Simulation summary

DFT (r2SCAN) gives B6Ba5Nd6O23 (R3m) (remark: 4f moments left out) a net magnetic moment of 0.00 μB/formula unit.

hybrid DFT (HSE06) gives sulvanite-type Cu3NbS4 a magnetic moment per formula unit of 0.00 μB.

hybrid DFT (HSE06) predicts that CaGa2P2 (R-3m) has a magnetic moment of 0.00 μB/formula unit.

DFT (r2SCAN) predicts that CeCu2LaSn2 (P-6m2) (remark: another spin order may be lower) has a magnetic moment of 1.05 μB/formula unit.

DFT (r2SCAN) predicts that Ba3LaTi4O12 (Im-3m) has a total magnetic moment of 0.00 μB per formula unit.

PBE+U gives F6MnY (P42/mcm) (remark: another spin order may be lower) a net moment of 4.0 μB/formula unit.

DFT (r2SCAN) gives hexagonal FeTe (P63/mmc) (remark: other calculations of this phase find no net moment) a magnetic moment of 2.45 μB per formula unit.

r2SCAN+rVV10 gives LuRu (Pm-3m) a total magnetic moment of 0.00 μB/formula unit.

DFT (r2SCAN) predicts that GePdS (Pca21) has a total magnetic moment of 0.00 μB per formula unit.

B3LYP gives Fe2GaMn (Fm-3m) (remark: in its own antiferromagnetic order) a M_tot per f.u. of 0.00 μB.

DFT (PBEsol) gives RbCoGaF6 (P-31c) (remark: another spin order may be lower) a magnetic moment of 3.00 μB per formula unit.

hybrid DFT (HSE06) gives orthorhombic AlO3Yb a total spin moment per formula unit of 1.0 μB.

hybrid DFT (HSE06) predicts that CaCdO4V (Cm) (remark: another spin order may be lower) has a magnetic moment per formula unit of 1.00 μB.

DFT (r2SCAN) predicts that O3SeZn (Pnma) has a total spin moment of 0.00 μB/formula unit.

DFT (PBEsol) predicts that Cr2I2OTe (Pmm2) (remark: another spin order may be lower) has a net moment per formula unit of 6.13 μB.

r2SCAN+rVV10 predicts that Pb3Br2F4 (P-3m1) has a magnetic moment per formula unit of 0.00 μB.